compound, symmetry, theory, diffusion Monte Carlo correction to the cohesive energy [eV per atom]
ScBe₄C₂N, "R3m, no. 160", "diffusion Monte Carlo on cohesion (with LDA's fixed nodes, against r2SCAN)", -0.26